Formula; Symmetry; Theory; Result
ordered Hf₀.₈₇₅Ti₀.₁₂₅O₂; P1; r²SCAN; "switching barrier upper bound 82.9 meV/atom; polar well depth upper bound 13.2 meV/atom; ideal switching field upper bound 84.3 MV/cm; non-polar reference's energy above the crystal 82.9 meV/atom"
Ag₃MoO₃F₃; R3; r²SCAN; "switching barrier upper bound 317 meV/atom; ideal switching field upper bound 81.3 MV/cm; non-polar reference's energy above the crystal 317 meV/atom"
MnSbO₄; Pnc2; r2SCAN+U; switching barrier upper bound 224 meV/atom
NaGe₂N₃; Cmc2₁; r²SCAN; "switching barrier upper bound 296 meV/atom; polar well depth upper bound 296 meV/atom; non-polar reference's energy above the crystal 296 meV/atom"
Ga7BN8; Cm; r²SCAN; "switching barrier upper bound 369 meV/atom; ideal switching field upper bound 217 MV/cm; non-polar reference's energy above the crystal 310 meV/atom"
beta-ZnP₂O₆; -; r²SCAN; "switching barrier upper bound 119 meV/atom; polar well depth upper bound 33.2 meV/atom; ideal switching field upper bound 191 MV/cm; non-polar reference's energy above the crystal 33.2 meV/atom"
Li2CdSiS4; Pmn21; r²SCAN; "switching barrier upper bound 197 meV/atom; polar well depth upper bound 197 meV/atom; ideal switching field upper bound 47.9 MV/cm; non-polar reference's energy above the crystal 197 meV/atom"